DFT results

DFT-r2SCAN gives Au5 Cu2 Pd5 (space group No. 12) an ε2 at 3 eV excluding the intraband (Drude) term of 10 and an ε2 at 5 eV excluding the intraband (Drude) term of 5.1.
DFT-r2SCAN gives Pt4 Sc1 Si2 Zr1 (space group No. 38) a DOS(EF) of 0.29 per eV per atom.
DFT-r2SCAN predicts that PrLuO3 perovskite has a 1D u_rms(Pr) at 0 K of 0.034 Å, a 1D u_rms(Lu) at 0 K of 0.029 Å and a 1D u_rms(O) at 0 K of 0.059 Å.
DFT-HSE06 gives the I 3d5/2 core level of Cl1 I1 Pb1 (space group No. 62) a core-level-to-VBM binding energy difference of 614.15 eV.
DFT-r2SCAN predicts that Co1 Fe3 Nd2 Si4 (space group No. 21) (remark: 4f moments left out; the magnetic order is undecided) has a magnetization M of 0.05 Bohr magnetons per atom.
r2SCAN+rVV10 predicts that Ce1 In1 Te2 (space group No. 166) has a Ce 5d orbital occupancy per atom of 1.8, a Ce 4f orbital occupancy per atom of 1.2, a Ce 4f-band center vs. VBM (occupied states) of -0.55 eV, an In 5s orbital occupancy per atom of 1.9, an In 5s-band center vs. VBM (occupied states) of -3.74 eV and an In 5p orbital occupancy per atom of 1.1.
r2SCAN+rVV10 predicts that Rb3U3NpS8 (space group R-3m) has a Rb 4p orbital occupancy per atom of 6.0, a mean energy of the filled rubidium 4p states measured from the Fermi level of -12.36 eV, a U 6d orbital occupancy per atom of 2.1, a U 5f orbital occupancy per atom of 3.0, a mean energy of the filled uranium 5f states measured from the Fermi level of -0.89 eV and a Np 6d orbital occupancy per atom of 2.0.
DFT-PBEsol gives Nb1 O7 Sc2 Ti1 (space group No. 8) (remark: without LO-TO splitting) a top zone-centre optical mode of 798 cm-1.
r2SCAN+SOC gives Y2Pd5Si2 (space group P4/mmm) an electronic density of states near the Fermi level (within about 0.4 eV) of 0.331 states/eV per atom.
SG4 predicts that ordered MgBe2Se1.5Te1.5 (space group No. 156) has a second-order elastic constant C13 of 31.68 GPa, a second-order elastic constant C33 of 124.4 GPa, a second-order elastic constant C44 of 15.93 GPa, a ν_VRH of 0.310, a polycrystalline longitudinal sound velocity of 4.525 km/s and a polycrystalline transverse sound velocity of 2.375 km/s.
r2SCAN+rVV10 gives C6H8Br2HgN2 (space group No. 2) a hole band mass in a direction inclined at 4° to [100] of 0.89 m₀, an effective mass of holes in a direction inclined at 3° to [01−1] of 3.5 m₀ and an effective mass of holes in a direction inclined at 12° to [111] of 16 m₀.
r2SCAN+rVV10 with HSE06 band edges gives Sb2Te3 (0001) (R-3m)/SrZn2P2 (0001) (P-3m1), lattice match 2 a barrier height for holes going from Sb2Te3 to SrZn2P2 of -0.0502 eV and a barrier height for electrons going from SrZn2P2 to Sb2Te3 of -1.28 eV.
DFT-r2SCAN predicts that Bi1 Sc2 Tm1 (space group No. 63) has an average volume per atom of 26.1 Å3/atom.
HSE06+BSE gives Ca1 O8 Rb2 Se2 (space group No. 166) (-2.25% (0001) biaxial strain, out-of-plane dimension fixed) an exciton binding energy (lowest direct state) of 1.706 eV and a n(589 nm) with excitonic effects of 1.759.
r2SCAN+U gives Cr1 F6 Pb1 Rb1 (space group No. 143) a valence-band hole effective mass within the ab plane of 6.5 m₀.
r2SCAN+rVV10 predicts that RbBi3S5 (space group Pnma) has an average vibrational frequency of the rubidium atoms of 64 cm-1, an average vibrational frequency of the bismuth atoms of 76 cm-1 and an average vibrational frequency of the sulfur atoms of 193 cm-1.